First-principles data

orthorhombic Co₄Hf₃Ge₂Si₂ in Immm, #71 by r2SCAN meta-GGA => unit cell volume (22 atoms) 308.4 Å³, volume per atom 14.02 Å³
tetragonal Ni₂UB₂C in I4/mmm, #139 by MACE-MPA-0 (machine-learned potential) => unit cell volume 128.3 Å³, number of formula units Z 2
CaMg2Y3 in P4/mmm by DFT (PBEsol) => unit cell volume (Z = 1) 176.5 Å³
orthorhombic IrPtCuS₄ in Imma, #74 by r2SCAN meta-GGA => unit cell volume (Z = 4) 487.5 Å³, volume per atom 17.41 Å³